Simulation summary

Task: estimate the WC result for GaAlNAs (P3m1).
Answer: cell volume (Z = 1) 66.14 Å³ and volume per atom 16.54 Å³

Q: What does r2SCAN+rVV10 give for HfZrIr2Ni2 (Pm)?
A: The cell volume is 93.43 Å³, the number of formula units Z is 1 and the volume per atom is 15.57 Å³.

Task: estimate the PBE result for LaVN₃ (Pm3̄m).
Answer: cell volume 59.35 Å³ and number of atoms in the cell 5

Q: What does r2SCAN+rVV10 give for TaNi₂Te₃ (P2₁/m)?
A: The cell volume is 273.4 Å³ and the number of formula units Z is 2.

Q: What does r2SCAN+U give for Ca₉FeO₁₀ (C2/m)?
A: The cell volume is 535.6 Å³ and the number of atoms in the cell is 40.

Task: estimate the LAK result for CuIn₂ (Fm3̄m).
Answer: cell volume (12 atoms) 269.7 Å³

Task: estimate the EAM (force field) result for Pt₄Cu₅Al₃ (P3m1).
Answer: cell volume 157.0 Å³ and number of atoms in the cell 12

Task: estimate the r2SCAN+D4 result for Te₃S₂O₁₅ (C2/c).
Answer: cell volume 952.8 Å³, number of formula units Z 4 and volume per atom 11.91 Å³

Q: What does PBEsol give for CaS₂ (C2/c)?
A: The cell volume is 257.7 Å³, the number of formula units Z is 4 and the volume per atom is 21.47 Å³.

Q: What does r2SCAN give for Ba₂InBiO₆ (Fm3̄m)?
A: The cell volume (Z = 4) is 609.0 Å³.

Task: estimate the r2SCAN+rVV10 result for BPF₆ (P1).
Answer: cell volume 1102 Å³ and number of atoms in the cell 80

Task: estimate the r2SCAN result for LaAu₂Cd₂ (I4/mmm).
Answer: cell volume (10 atoms) 234.7 Å³